According to PET-OMat-S (machine-learned potential), tetragonal Co4Ni intermetallic (I4/m, no. 87) has a cell volume V (10 atoms) of 108.4 Å³.